With hybrid DFT (HSE06), we obtain for SnY2S (R-3m) a C44 of 37.30 GPa.